Calculated properties

Crystal	Space group	Functional	Unit cell volume (24 atoms) [Å³]
BC2N	Cm	r²SCAN	221.8